Task: estimate the r²SCAN result for orthorhombic Ta3WN4 (Imm2).
Answer: unit-cell volume (16 atoms) 170.6 Å³

Q: What does GGA-PBEsol give for cubic strontium titanium trioxide (Pm-3m)?
A: The unit-cell volume is 59.13 Å³, the number of formula units Z is 1 and the volume per atom is 11.83 Å³.

Task: estimate the DFT-LDA result for monoclinic barium gallate (BaGa2O4) (C2).
Answer: conventional cell volume (Z = 4) 422.8 Å³

Q: What does r²SCAN give for orthorhombic W3NiB3 (Cmcm)?
A: The unit-cell volume is 287.3 Å³ and the number of formula units Z is 4.

Task: estimate the r²SCAN result for monoclinic Rh3PdSn4 (Pm).
Answer: conventional cell volume (Z = 1) 151.0 Å³ and volume per atom 18.88 Å³

Q: What does PET-OMat-S (machine-learned potential) give for cubic Co2AlGa3 (Pn-3m)?
A: The conventional cell volume is 181.9 Å³ and the number of formula units Z is 2.

Task: estimate the GGA-PBEsol result for FeSi-type rhenium monosilicide.
Answer: unit cell volume (Z = 4) 108.1 Å³ and volume per atom 13.51 Å³

Task: estimate the r2SCANh result for orthorhombic La3AlO6 (Cmc21).
Answer: cell volume V 619.2 Å³, number of formula units Z 4 and volume per atom 15.48 Å³